Simulation summary

With DFT-LDA, we obtain for a freestanding sheet of FeOCl-type TiNI (2 layers) a cleavage energy of 0.2 J m⁻².
With optB88-vdW, we obtain for a freestanding sheet of rhombohedral SnSb2Te4 (space group R-3m, #166) (1 layer) a cleavage energy of 0.4 J m⁻².
Calculations on a freestanding sheet of monoclinic InAlS3 (space group Cm, #8) (3 layers) with PBE+D3(BJ) yield a cleavage energy of 0.3 J m⁻².
Calculations on a sheet of 1T-SnSe2 (space group P-3m1) (3 layers) with DFT-LDA yield a cleavage energy of 0.2 J m⁻².
Calculations on a freestanding sheet of 2H β-GaSe (3 layers) with rev-vdW-DF2 yield a cleavage energy of 0.3 J m⁻².
With rVV10, we obtain for a sheet of SnGeSb4Se4Te4 (space group Cm) (1 layer) a cleavage energy of 0.5 J m⁻².
Calculations on a freestanding sheet of alpha-SnO (space group P4/nmm, #129) (3 layers) with PBE+D3(BJ) yield a cleavage energy of 0.6 J m⁻².
With PBE+D3(BJ), we obtain for a freestanding sheet of rhombohedral Sc2F3Br3 (space group R3, #146) (1 layer) a cleavage energy of 0.2 J m⁻².